Within DFT (r2SCAN), Cs<sub>2</sub>Li<sub>2</sub>SiO<sub>4</sub> (space group P-1) is found to have a net moment of 0.00 μB per atom.

Within DFT (r2SCAN), W2FeSn (space group I4/mmm) (remark: the magnetic order is undecided) is found to have a net moment of 0.57 μB per atom.

K<sub>2</sub>FeP<sub>2</sub>S<sub>6</sub> (space group P2<sub>1</sub>/c) was studied in DFT (r2SCAN), where its net moment equals 0.00 μB per atom.

colquiriite-type LiCaCrF<sub>6</sub> was studied in r2SCAN+U, where its net moment equals 0.33 μB per atom.

Rb<sub>2</sub>AgVSe<sub>4</sub> (space group Fddd) was studied in r2SCAN+rVV10, where its net moment equals 0.00 μB per atom.

Within hybrid DFT (HSE06), CsNdO2 (space group R-3m) (at 2 GPa) is found to have a net moment of 0.75 μB per atom.

CoIr<sub>3</sub> (space group Pm-3m) was studied in DFT (r2SCAN), where its net moment equals 0.00 μB per atom.

Within r2SCAN+D4, β-gallium(II) sulfide is found to have a net moment of 0.00 μB per atom.